First-principles data

Rb2NpW3O12 (space group R-3m) by DFT-r2SCAN -> energy above the convex hull 54 meV atom⁻¹, cohesive energy (E_coh) 6.09 eV per atom, density 6.53 g/cm³, ΔHf (incl. SOC) -2.545 eV per atom
In2ZrF6 (space group C2/m) by DFT-HSE06 -> calculated band-gap energy 3.25 eV
CoNi15Ge4 (space group P4/mmm) by DFT-r2SCAN -> mean atomic volume 11.0 Å³ per atom
SrVO3F (space group P21/c) by DFT-r2SCAN -> density 3.82 g/cm³, E_compound − E_competing phases 42 meV atom⁻¹, cohesive energy (E_coh) 5.78 eV per atom
ZrO2–SiO2–SrO glass (76 mol% ZrO2, 15 mol% SiO2, 9 mol% SrO) by r2SCAN+rVV10 (remark: a learned potential made the glass) -> harmonic cV at 100 K 0.188 J g⁻¹ K⁻¹, harmonic cV at 150 K 0.292 J g⁻¹ K⁻¹, harmonic cV at 200 K 0.373 J g⁻¹ K⁻¹, harmonic cV at 250 K 0.434 J g⁻¹ K⁻¹, harmonic cV at room temperature 0.479 J g⁻¹ K⁻¹, harmonic cV at 400 K 0.537 J g⁻¹ K⁻¹
CaLaAgTe3 (space group P21/m) by r2SCAN+rVV10 -> isochoric specific heat capacity (298 K) 0.218 J g⁻¹ K⁻¹
YRh2Au (space group P4/mmm) by DFT-r2SCAN -> yttrium site moment -0.04 Bohr magnetons, rhodium site moment 0.43 Bohr magnetons, gold site moment 0.08 Bohr magnetons
GaBPAs (space group Pmm2) by DFT-HSE06 -> ΔHf -0.16 eV per atom
RbCd4As3 (space group R-3m) by r2SCAN+rVV10 -> B0 42 GPa
ordered Mg3In0.25Ga0.75 (space group P4/mmm) by DFT-r2SCAN -> DOS(EF) 0.38 per eV per atom
Ni3AuSn2Bi (space group P1) by DFT-r2SCAN -> length of lattice vector a 4.115 Å, b-axis lattice constant 5.288 Å, unit cell dimension c 6.393 Å, density 10.83 g/cm³, ⟨dNN⟩ 2.600 Å, average bond length from Bi to its 5 closest atoms 2.703 Å
MoCr2B4 (space group Immm) by DFT-r2SCAN -> average Bader charge of Mo 1.05 e, average Bader charge of Cr 0.91 e, average Bader charge of B -0.72 e
NiCu4Zn3 (space group C2/m) by DFT-r2SCAN -> average Bader charge of Ni -0.16 e, average Bader charge of Cu -0.07 e, average Bader charge of Zn 0.15 e
hexagonal BaZrSe3 (space group P63/mmc) by HSE06+SOC -> intrinsic carrier concentration at room temperature 2.5e+18 per cm³, intrinsic carrier concentration at 600 K 1.3e+19 per cm³, intrinsic carrier concentration at 900 K 3.5e+19 per cm³
ordered Si0.5Ge0.5 (space group P4122) by GFN1-xTB (tight binding) -> mean atomic volume 23.1 Å³ per atom
LaCoRhSi2 (space group I-4m2) by DFT-r2SCAN -> magnitude of CQ(Co) 14.1 MHz, highest Co NQR frequency 3.02 MHz, electric field gradient (EFG) Vzz at rhodium nuclei -1.75 ×10²¹ V/m², asymmetry parameter of the electric field gradient at Rh 0.07, electric field gradient (EFG) Vzz at silicon nuclei 2.90 ×10²¹ V/m², asymmetry parameter of the electric field gradient at Si 0.39
C14H15FN2O2S (space group P-1) by r2SCAN+rVV10 -> calculated smallest direct gap 3.18 eV
Zr2TaMoC4 (space group P1) by DFT (LDA) -> average DOS within approximately ±0.4 eV of the Fermi level 0.374 states/eV per atom
stibioclaudetite (SbAsO3) by HSE06+D3 -> calculated band-gap energy 4.46 eV
TlNb12WO33 (space group Pmmm) by DFT-r2SCAN -> ΔHf -2.75 eV per atom
Hg11Ga4As4Br16 (space group C2/m) by r2SCAN+rVV10 -> density 6.05 g/cm³
BaCaAs2 (space group P-6m2), (0001) surface, ending in half a plane of Ba over As, from the bulk band edges by DFT-HSE06 (remark: The ionisation energy lies outside the usual range, so it may be wrong) -> E_vac − E_CBM 0.94 eV
YBi2ScO6 (space group R3) by DFT-r2SCAN -> second-order elastic constant C11 140 GPa, second-order elastic constant C12 76.6 GPa, second-order elastic constant C13 23.6 GPa, second-order elastic constant C33 93.8 GPa, second-order elastic constant C44 30.2 GPa, second-order elastic constant C14 14.5 GPa
Ba2NiPtO6 (space group Fm-3m) by r2SCAN+U -> Re εr at 633 nm wavelength 0.46, optical dielectric constant (imaginary part, 633 nm) 2.6
NiMo7 (space group P4/mmm), at the lattice parameters of TiMo7 by DFT (LDA) -> average DOS within approximately ±0.2 eV of the Fermi level 0.934 states/eV per atom
V5W3 (space group Cmmm), (100) surface, ending in 4 V over VW3 by DFT-r2SCAN -> vacuum work function 4.66 eV
V6MnFe (space group P4/mmm) by DFT-r2SCAN -> resistivity–mean free path product along the worst axis 7.91 ×10⁻¹⁶ Ω m², charge-current spin polarization Pj -41 %
Sr4CrMoO8 (space group C2/m), at a temperature of 600 K by r2SCAN+U -> phonon frequency at 50% of cumulative κ_lat (grain size 100 nm) 84 cm-1, phonon frequency at 90% of cumulative κ_lat (grain size 100 nm) 409 cm-1
NiTi2(PO4)3 (space group R-3c) by r2SCAN+U -> magnitude of CQ(Ti) 25.8 MHz, highest Ti NQR frequency 5.53 MHz, electric field gradient (EFG) Vzz at phosphorus nuclei 1.21 ×10²¹ V/m², asymmetry parameter of the electric field gradient at P 0.43
CsMgZnF6 (space group Imma) by DFT-r2SCAN -> nearest-neighbour Zn–F distance 1.91 Å, nearest-neighbour Mg–F distance 1.94 Å, nearest-neighbour Cs–F distance 3.07 Å
ScNi4Pt (space group F-43m) by DFT-r2SCAN -> Drude plasma energy ħΩ_p 3.43 eV, vF,rms 2.34 ×10⁵ m/s, ρλ 11.4 ×10⁻¹⁶ Ω m², charge-current spin polarization Pj -4 %
Fm-3m Cu(110) on R-3m KYS2(10-14), fit 2 by r2SCAN+rVV10 with HSE06 band edges (remark: this method failed a lab check: a barrier's change between two metals on one substrate) -> electron Schottky barrier 0.758 eV, hole Schottky barrier 2.49 eV